Computed values

r2SCAN meta-GGA gives monoclinic YSc2Al2N5 in C2/m ((001) plane strained biaxially by +1%, remaining dimensions unchanged) an average nearest-neighbor distance ⟨dNN⟩ of 2.144 angstrom, a shortest bond length from Sc to its first coordination sphere of 2.186 angstrom and a longest center-to-vertex distance in the Sc coordination polyhedron of 2.350 angstrom.

HSE06 hybrid DFT predicts that tetragonal CsKSe in P4_2/mmc (keeping the CsKS lattice) has an average nearest-neighbor distance ⟨dNN⟩ of 3.404 angstrom and a mean distance between the selenium site and the 8 closest atoms of 3.404 angstrom.

r2SCAN meta-GGA gives trigonal B3PAsSb in P3m1 ((0001) plane strained biaxially by -2.25%, remaining dimensions unchanged) an average nearest-neighbor distance ⟨dNN⟩ of 2.020 angstrom, a shortest bond length from P to its first coordination sphere of 1.912 angstrom and a longest center-to-vertex distance in the P coordination polyhedron of 2.038 angstrom.

r2SCAN meta-GGA predicts that the cubic Rh3Sn(111) surface in Pm-3m (9.0 Å slab) has an average nearest-neighbor distance ⟨dNN⟩ of 2.710 angstrom, a distance between the top and bottom atomic planes of the slab of 6.971 angstrom and a smallest interatomic separation of 2.695 angstrom.

r2SCAN meta-GGA predicts that hexagonal SrMgAl4 in P6/mmm (keeping the SrMgGa4 lattice) has an average nearest-neighbor distance ⟨dNN⟩ of 2.750 angstrom and an average distance from the Al site to its first coordination shell of 2.715 angstrom.

r2SCAN meta-GGA predicts that orthorhombic Sc2SnP in Cmcm (keeping the Sc2GaP lattice) has an average nearest-neighbor distance ⟨dNN⟩ of 2.564 angstrom and a mean distance between the tin site and the 9 closest atoms of 2.896 angstrom.

r2SCAN meta-GGA predicts that the (100) surface of Ag7Cu in Cmmm (11.7 Å film) has an average nearest-neighbor distance ⟨dNN⟩ of 2.740 angstrom, a distance between the top and bottom atomic planes of the slab of 11.17 angstrom and a smallest interatomic separation of 2.658 angstrom.

DFT (PBEsol) predicts that tetragonal B2PSb in P-4m2 (applied [110]–[001] shear of +2.25%) has an average nearest-neighbor distance ⟨dNN⟩ of 2.054 angstrom, a shortest bond length from Sb to its first coordination sphere of 2.200 angstrom and a longest center-to-vertex distance in the Sb coordination polyhedron of 2.217 angstrom.